{"compound": "La3Cu2Au4", "space_group": "C2/m", "method": "r²SCAN", "interband imaginary permittivity ε″ at 0.5 eV": 60, "interband imaginary permittivity ε″ at 0.75 eV": 48, "interband imaginary permittivity ε″ at 1 eV": 39, "interband imaginary permittivity ε″ at 1.25 eV": 34, "interband imaginary permittivity ε″ at 1.5 eV": 20, "interband imaginary permittivity ε″ at 2 eV": 6.2}
{"compound": "Ti4VZn", "space_group": "C2/m", "method": "r²SCAN", "ρλ along the worst axis [×10⁻¹⁶ Ω m²]": 43.8}